Calculated properties

formula	symmetry	system	theory	remark	result
rhombohedral barium bismuth tin sulfide (BaBi$_2$SnS$_6$)	R3	-	r2SCAN and r2SCAN+rVV10	signs depend on the cell's orientation	electrons' part of the Pockels coefficient (r33) 2.03 pm/V; electrons' part of the Pockels coefficient (r41) 0.00 pm/V; electrons' part of the Pockels coefficient (r11) -0.15 pm/V; electrons' part of the Pockels coefficient (r51) 2.30 pm/V; electrons' part of the Pockels coefficient (r13) 2.28 pm/V; electrons' part of the Pockels coefficient (r22) 1.13 pm/V
trigonal Sb$_4$SiTe$_7$	P$\bar{3}$m1	-	r2SCAN+rVV10 shifted to the HSE06 gap	-	refractive index at 589 nm (across c) 3.94; refractive index at 589 nm (along c) 4.87
Y2Mg2Cu	Ibam	-	r²SCAN	-	unscreened plasma energy of free electrons 2.61 eV; least unscreened plasma energy over polarisations 2.48 eV; lowest plasmon 11.39 eV; plasmonic quality −ε1/ε2 at 633 nm 0.54; sunlight absorbed by an opaque piece 35 %; daylight through a 10 nm film 27 %
rhombohedral SnP$_2$S$_6$	R3	-	HSE06	-	energy of formation -0.33 eV per atom
rhombohedral cadmium zinc selenide (CdZn$_4$Se$_5$)	R3m	-2.25% (0001) biaxial strain	Stillinger-Weber (force field)	-	lowest optical phonon at the zone centre (negative if imaginary) 41.21 cm⁻¹
tetragonal Ni-Ir-Zn-Ga compound NiIr$_4$ZnGa$_2$	P4/mmm	-	r²SCAN	-	resistivity times mean free path along worst axis 16.7 ×10⁻¹⁶ Ω m²; spin polarisation of current 49 %
glassy B-Ca-O (cation ratio B:Ca = 63:37)	-	-	r2SCAN+rVV10	a learned potential made the glass	mean Born charge (B) 2.13 e; mean Born charge (Ca) 2.38 e; mean Born charge (O) -1.68 e
CdInSbTe	R3m	-	r2SCAN+SOC	The undoped crystal's own electrons and holes change the coefficient by 10 μV/K or more up to 10¹⁸ per cm³ at 600 K and up to 10¹⁹ at 900 K, and the second set's often at heavier doping and lower temperature too. Those values, of which some even have their sign reversed, hang on the gap, and on giving electrons and holes the same relaxation time. r2SCAN usually makes a gap too narrow. HSE06 gives these bands a gap of 0.55 eV	undoped Seebeck coefficient with scattering by density of states (300 K) -536 μV/K; undoped Seebeck coefficient with scattering by density of states (600 K) -262 μV/K; undoped Seebeck coefficient with scattering by density of states (900 K) -172 μV/K
trigonal Rh-Pt-Zn compound Rh$_2$PtZn$_3$	P$\bar{3}$m1	-	r²SCAN	-	mean Bader charge (Rh) -0.42 e; mean Bader charge (Pt) -0.80 e; mean Bader charge (Zn) 0.55 e
Ni$_3$Sn$_4$(001) on Au(100)	-	-	r2SCAN+rVV10	-	work of separation 2.41 J/m²; shortest distance across 2.69 Å; contact potential -0.809 eV
zinc selenide (ZnSe)	-	nickel at the zinc position, optimal growth conditions for forming the defect	r2SCAN with HSE06 band edges	further charges may be stable	formation energy with Fermi level at valence band top (charge +1) 0.19 eV; formation energy with Fermi level at valence band top (charge 0) 0.45 eV; formation energy with Fermi level at valence band top (charge -1) 2.28 eV; formation energy with Fermi level at valence band top (charge -2) 5.45 eV
orthorhombic potassium praseodymium bromide (K$_2$PrBr$_5$)	Pnma	-	r2SCAN+rVV10	-	rms displacement along one axis at 298 K (K) 0.165 Å; rms displacement along one axis at 298 K (Pr) 0.118 Å; rms displacement along one axis at 298 K (Br) 0.144 Å
Y5MgAg4	P4/mmm	-	r²SCAN	-	states at the Fermi level 0.69 per eV per atom
rhombohedral rubidium neptunium oxide (Rb$_6$NpO$_6$)	R$\bar{3}$	-	HSE06	-	theoretical band gap 3.48 eV
orthorhombic InVO$_4$	-	-	r²SCAN	-	thermal expansion at 300 K (a) 2.4 ppm/K; thermal expansion at 300 K (b) 4.2 ppm/K; thermal expansion at 300 K (c) 7.7 ppm/K
tetragonal Mg-La-Ce-Sn compound MgLa$_3$Ce$_3$Sn	P$\bar{4}$m2	-	MS0	doubtful	energy of formation -0.21 eV per atom